## As₄Ca₂HfZr (No. 10)
DFT-r2SCAN results
average interband contribution to Im(ε) in the 800–2500 nm range: 9.8

## HfTiSi2 (Pmc21)
DFT-r2SCAN results
average interband contribution to Im(ε) in the 800–2500 nm range: 41

## Ge₂Hf₂NbTa (No. 71)
DFT-r2SCAN results
average interband contribution to Im(ε) in the 800–2500 nm range: 30

## Ag₃InY₄ (No. 166)
DFT-r2SCAN results
average interband contribution to Im(ε) in the 800–2500 nm range: 21

## Sc4Ag3 (I4/mmm)
DFT-r2SCAN results
average interband contribution to Im(ε) in the 800–2500 nm range: 24

## InNiSc (No. 189)
DFT-r2SCAN results
average interband contribution to Im(ε) in the 800–2500 nm range: 29

## CoGa₅Ta (No. 123)
DFT-r2SCAN results
average interband contribution to Im(ε) in the 800–2500 nm range: 31

## RuTa (No. 123)
DFT-r2SCAN results
average interband contribution to Im(ε) in the 800–2500 nm range: 17

## La₄PRhTe₂ (No. 10)
r²SCAN+rVV10 results
average interband contribution to Im(ε) in the 800–2500 nm range: 8.0

## NiRu₂Ti₃ (No. 123)
DFT-r2SCAN results
average interband contribution to Im(ε) in the 800–2500 nm range: 31

## Ru₂Zr (No. 227)
DFT-r2SCAN results
average interband contribution to Im(ε) in the 800–2500 nm range: 84

## Pd2CuAu4 (C2/m)
DFT-r2SCAN results
average interband contribution to Im(ε) in the 800–2500 nm range: 20

## Co₂TiY (No. 123)
DFT-r2SCAN results
average interband contribution to Im(ε) in the 800–2500 nm range: 25

## Hf₂Ni₉Ta (No. 123)
DFT-r2SCAN results
average interband contribution to Im(ε) in the 800–2500 nm range: 19

## RhRu₂Y₅ (No. 140)
DFT-r2SCAN results
average interband contribution to Im(ε) in the 800–2500 nm range: 42

## CuMg₂Pd₅ (No. 55)
DFT-r2SCAN results
average interband contribution to Im(ε) in the 800–2500 nm range: 35

## Ir₂SnTi (No. 139)
DFT-r2SCAN results
average interband contribution to Im(ε) in the 800–2500 nm range: 25

## In₃Pd₂PtZr₃ (No. 189)
DFT-r2SCAN results
average interband contribution to Im(ε) in the 800–2500 nm range: 26

## NiRuTiZn (No. 47)
DFT-r2SCAN results
average interband contribution to Im(ε) in the 800–2500 nm range: 34

## Mg3Pt2 (Immm)
DFT-r2SCAN results
average interband contribution to Im(ε) in the 800–2500 nm range: 16

## BaSb₃Zn₃ (No. 176)
r²SCAN+rVV10 results
average interband contribution to Im(ε) in the 800–2500 nm range: 10

## PRhSc (No. 62)
DFT-r2SCAN results
average interband contribution to Im(ε) in the 800–2500 nm range: 18

## LaAs₂ (lanthanum diarsenide) (No. 64)
r²SCAN+rVV10 results
average interband contribution to Im(ε) in the 800–2500 nm range: 15

## Al₃CoSc₄ (No. 123)
DFT-r2SCAN results
average interband contribution to Im(ε) in the 800–2500 nm range: 23